DFT results

When ScHf2Ru3 (P4/mmm) is calculated with r2SCAN meta-GGA, the D(E_F) is 0.30 per eV per atom.

When PdAu2Zn6 (Immm) is calculated with r2SCAN meta-GGA, the D(E_F) is 0.30 per eV per atom.

We ran r2SCAN meta-GGA on YCu4As2 (P42/mnm) and found that its D(E_F) is 0.27 per eV per atom.

When CaScAu4Al2 (R-3m) is calculated with r2SCAN meta-GGA, the D(E_F) is 0.38 per eV per atom.

We ran r2SCAN meta-GGA on YbZnIn (P63/mmc) and found that its D(E_F) is 0.68 per eV per atom.

We ran r2SCAN meta-GGA on TlBa7(BO3)6 (R-3) and found that its D(E_F) is 0.37 per eV per atom.

When Sc2Ru5B4 (Pbam) is calculated with r2SCAN meta-GGA, the D(E_F) is 0.25 per eV per atom.

When NaPaSe2 (R-3m) is calculated with r2SCAN+rVV10, the D(E_F) is 0.41 per eV per atom.

When Y2MgCo5B2 (P4/mbm) is calculated with r2SCAN meta-GGA, the D(E_F) is 0.49 per eV per atom.

When Sr5Ga6 (Cmmm) is calculated with r2SCAN meta-GGA, the D(E_F) is 0.67 per eV per atom.

When PtCu5Au2 (I4/mmm) is calculated with r2SCAN meta-GGA, the D(E_F) is 0.27 per eV per atom.

We ran r2SCAN+rVV10 on Y8PdTe4Se3 (R-3m) and found that its D(E_F) is 0.41 per eV per atom.

When Ni2B (Fddd) is calculated with r2SCAN meta-GGA, the D(E_F) is 0.62 per eV per atom.

We ran r2SCAN meta-GGA on Ba2In2Ge2As (C2/m) and found that its D(E_F) is 0.25 per eV per atom.

We ran r2SCAN+rVV10 on Rb3U3NpS8 (R-3m) and found that its D(E_F) is 0.24 per eV per atom.

When TaV (P63/mmc) is calculated with r2SCAN meta-GGA, the D(E_F) is 0.64 per eV per atom.

When Fe3Rh4Ge (P4/mmm) is calculated with r2SCAN meta-GGA, the D(E_F) is 0.37 per eV per atom.

When La12Co5Sn (Immm) is calculated with r2SCAN meta-GGA, the D(E_F) is 0.67 per eV per atom.

We ran r2SCAN+rVV10 on K2U2TiTe6 (C2/m) and found that its D(E_F) is 0.32 per eV per atom.

When Ca2YAg3 (Cmmm) is calculated with r2SCAN meta-GGA, the D(E_F) is 0.65 per eV per atom.

When Ni5GaSb (P4/mmm) is calculated with r2SCAN meta-GGA, the D(E_F) is 0.34 per eV per atom.

We ran r2SCAN meta-GGA on ThGe (Fm-3m) and found that its D(E_F) is 0.24 per eV per atom.

When Ge5As2Te8 (C2/m) is calculated with r2SCAN+rVV10, the D(E_F) is 0.26 per eV per atom.

We ran r2SCAN meta-GGA on Sc2PtCuAl4 (Amm2) and found that its D(E_F) is 0.28 per eV per atom.

We ran r2SCAN meta-GGA on YAuIn (P63/mmc) and found that its D(E_F) is 0.45 per eV per atom.

We ran r2SCAN meta-GGA on BaRh6As4 (P-6m2) and found that its D(E_F) is 0.49 per eV per atom.

We ran r2SCAN meta-GGA on Pd9PtSn2 (P4/mmm) and found that its D(E_F) is 0.61 per eV per atom.

When Sc2NiPt3Ga2 (P3m1) is calculated with r2SCAN meta-GGA, the D(E_F) is 0.62 per eV per atom.

We ran r2SCAN meta-GGA on Ca2IrAuN (P4/mmm) and found that its D(E_F) is 0.34 per eV per atom.

We ran r2SCAN meta-GGA on Sc3Ni8Cu (R3m) and found that its D(E_F) is 0.72 per eV per atom.

When RhPd14Sb (Amm2) is calculated with r2SCAN meta-GGA, the D(E_F) is 1.20 per eV per atom.

When ScZr5 (Amm2) is calculated with r2SCAN meta-GGA, the D(E_F) is 0.70 per eV per atom.